DFT-r2SCAN predicts that the Pd-Au-Zn compound Pd₂AuZn₄ (I4/mmm) has a unit cell volume (Z = 2) of 221.3 Å³ and a volume per atom of 15.81 Å³. DFT-r2SCAN gives the strontium rhodium oxide SrRhO (P4₂/mmc) a unit cell volume (6 atoms) of 108.8 Å³ and a volume per atom of 18.13 Å³. PET-OMAD-S (machine-learned potential) gives the lanthanum yttrium oxide La₄Y₂O₉ (C2/m) (remark: doubtful: it relaxed to a cell whose proportions differ from the given one's by over 8%) a unit cell volume of 460.0 Å³, a number of atoms in the cell of 30 and a volume per atom of 15.33 Å³. DFT-r2SCAN predicts that the Mn-Pd-Bi compound MnPd₈Bi₂ (Immm) has a unit cell volume of 380.4 Å³, a number of formula units Z of 2 and a volume per atom of 17.29 Å³. DFT (LDA) predicts that the yttrium indium nitride Y₃InN (Pm3̄m) has a unit cell volume (Z = 1) of 104.6 Å³ and a volume per atom of 20.92 Å³. DFT (LDA) predicts that the magnesium silver indium telluride Mg₂AgInTe₄ (I4̄2m) has a unit cell volume of 514.2 Å³, a number of formula units Z of 2 and a volume per atom of 32.13 Å³. DFT-r2SCAN gives the W-Rh-Cu compound WRhCu₄ (F4̄3m) a unit cell volume (24 atoms) of 294.5 Å³. Tersoff (force field) predicts that alpha-quartz SiO₂ (P3₁21) has a unit cell volume (Z = 3) of 123.6 Å³ and a volume per atom of 13.74 Å³.